At the DFT-PBEsol level, LiO12Ta12 in P4/mmm, #123 shows a unit cell volume of 298.0 Å³, a number of atoms in the cell of 25 and a volume per atom of 11.92 Å³.
At the r²SCAN+D3(BJ) level, Ag4CaSb2 in R-3m, #166 shows a cell volume V (hexagonal axes, 21 atoms) of 456.1 Å³ and a volume per atom of 21.72 Å³.
At the DFT-PBEsol level, AlBIn5P7 in R3m, #160 shows a unit cell volume (hexagonal axes) of 953.3 Å³ and a number of atoms in the cell of 42.
At the r²SCAN-L level, beta-SrCN2 in R-3m shows a cell volume (hexagonal axes, 12 atoms) of 205.3 Å³.
According to DFT (r2SCAN), Hg2Mg2Se3Te in Pm, #6 has a volume of the unit cell of 236.2 Å³ and a number of atoms in the cell of 8.
At the DFT-PBE level, Ta2CSi in R-3m shows a unit cell volume (hexagonal axes, Z = 3) of 168.6 Å³.
At the DFT (r2SCAN) level, InNi4Sc in F-43m, #216 shows a unit cell volume (Z = 4) of 319.2 Å³.
According to MACE-MPA-0+D3(BJ) (machine-learned potential), S4SnTe in P2/m, #10 has a cell volume of 141.5 Å³ and a number of formula units Z of 1.
According to r²SCAN+rVV10, Ba4GaN4Zn in I4_1/amd, #141 has a cell volume (Z = 4) of 884.4 Å³ and a volume per atom of 22.11 Å³.
According to DFT (r2SCAN), Rh3Bi2 in R-3m has a unit cell volume (hexagonal axes, 30 atoms) of 584.4 Å³.
According to PET-MAD-S 1.6 (machine-learned potential), Ba4ClFN2 in R-3m, #166 has a unit cell volume (hexagonal axes, 24 atoms) of 611.0 Å³.
According to DFT (r2SCAN), InRuS4 in P2_1/c, #14 has a unit cell volume of 223.2 Å³, a number of atoms in the cell of 12 and a volume per atom of 18.60 Å³.
According to PET-OMAD-S+D3(BJ) (machine-learned potential), Cu2Ga2S3Se in C2 has a cell volume V of 294.9 Å³ and a number of formula units Z of 2.
At the PET-OMAD-S (machine-learned potential) level, TaRhPt2 in P4/mmm shows a cell volume V of 59.76 Å³ and a number of atoms in the cell of 4.
At the rev-vdW-DF2 level, 1T-hafnium(IV) selenide shows a unit cell volume of 74.67 Å³ and a number of atoms in the cell of 3.
According to DFT (r2SCAN), TaNbCo4 in P-6m2 has a unit cell volume (24 atoms) of 311.6 Å³.
According to MACE-MPA-0+D3(BJ) (machine-learned potential), NbO5Ta in Pmc2_1, #26 (remark: doubtful: it relaxed to a cell whose proportions differ from the given one's by over 8%) has a conventional cell volume of 230.5 Å³ and a number of formula units Z of 2.
At the hybrid DFT (HSE06) level, Cl3RbSr in P4/mbm, #127 shows a unit cell volume of 346.3 Å³ and a number of atoms in the cell of 10.
At the DFT-PBEsol level, AuC2SiV4 in P-6m2, #187 shows a cell volume V of 92.83 Å³ and a number of atoms in the cell of 8.
According to r²SCAN+rVV10, PRhS in Pca2_1, #29 has a cell volume V (12 atoms) of 180.5 Å³.
At the PBE+D3(BJ) level, Al3Si in P63/mmc shows a unit-cell volume (8 atoms) of 122.6 Å³.
At the DFT-PBEsol level, Cd3O4Zn in Pm, #6 shows a volume of the unit cell (8 atoms) of 119.2 Å³ and a volume per atom of 14.89 Å³.
According to DFT (r2SCAN), In7Si in P2_1/m, #11 has a cell volume V (80 atoms) of 2051 Å³.
At the DFT (r2SCAN) level, Heusler YAu2In in Fm-3m shows a unit-cell volume of 335.8 Å³ and a number of atoms in the cell of 16.